compound; space group; method; result
barium peroxide; C2/c, #15; r2SCAN meta-GGA; "first moment of the normalized barium partial phonon density of states 104 cm⁻¹; first moment of the normalized oxygen partial phonon density of states 328 cm⁻¹"
CuInCr4Se8; F-43m; r2SCAN meta-GGA; "mean phonon frequency 173 cm⁻¹; first-moment Debye temperature 331 K; largest frequency gap in the phonon band structure 16 cm⁻¹; vibrational zero-point energy 32.1 meV per atom; constant-volume specific heat capacity at 298 K 0.321 J/g·K"
SnMnNi₂O₆; R3, #146; r2SCAN+U; "first moment of the normalized nickel partial phonon density of states 234 cm⁻¹; first moment of the normalized manganese partial phonon density of states 330 cm⁻¹; first moment of the normalized tin partial phonon density of states 206 cm⁻¹; first moment of the normalized oxygen partial phonon density of states 464 cm⁻¹"
Al₃O₃N; R3̄m, #166; r2SCAN meta-GGA; "first moment of the normalized aluminum partial phonon density of states 431 cm⁻¹; first moment of the normalized oxygen partial phonon density of states 513 cm⁻¹; first moment of the normalized nitrogen partial phonon density of states 671 cm⁻¹"